DFT results

Crystal & Symmetry & Functional & Formation energy [eV/atom] \\
\hline
Sr$_{2}$As$_{2}$O$_{2}$Te$_{3}$ & C2/m & MACE-MPA-0 (machine-learned potential) & -1.35 \\